[r2SCAN] gamma-brass Fe₂Zn₁₁: volume of the unit cell = 707.7 Å³, number of atoms in the cell = 52
[PBEsol] Ir3CuAl6 in P3m1: volume of the unit cell = 153.8 Å³, number of atoms in the cell = 10, volume per atom = 15.38 Å³
[PET-OMat-S (machine-learned potential)] rock-salt ClNa in Fm3̄m, #225: volume of the unit cell = 184.7 Å³, number of formula units Z = 4
[HSE06] Ba₂CuSi₃ in Fmmm, #69: volume of the unit cell (Z = 8) = 1214 Å³
[r2SCAN] AuBaGaSe₃ in C222₁, #20: volume of the unit cell = 679.9 Å³, number of formula units Z = 4
[PBEsol] BNb in Pnma, #62: volume of the unit cell = 89.78 Å³, number of formula units Z = 4
[r2SCAN] Rh2Pt2Zn in C2/m: volume of the unit cell (Z = 2) = 142.7 Å³
[MACE-MPA-0 (machine-learned potential)] Pt9CdIn2 in P-3m1: volume of the unit cell (12 atoms) = 199.4 Å³
[r2SCAN] ThZn₂ in P6/mmm, #191: volume of the unit cell (Z = 1) = 64.39 Å³
[PBE] AlO₄Ta in Cmc2₁, #36: volume of the unit cell (Z = 4) = 293.5 Å³
[r2SCAN] body-centered cubic W: volume of the unit cell (2 atoms) = 31.41 Å³, volume per atom = 15.71 Å³
[r2SCAN] AlC₂P in Pmc2₁, #26: volume of the unit cell = 84.08 Å³, number of formula units Z = 2
[PET-OMAD-S (machine-learned potential)] TaNbN2 in Pmm2: volume of the unit cell = 42.62 Å³, number of formula units Z = 1
[HSE06] Pb₂SSeTe₂Zn₂ in Pm, #6: volume of the unit cell = 236.1 Å³, number of formula units Z = 1
[r2SCAN] BaBi₂MgMn in P3m1, #156: volume of the unit cell (Z = 1) = 166.8 Å³
[PBE] Fe2SeTe in P3m1: volume of the unit cell = 74.62 Å³, number of formula units Z = 1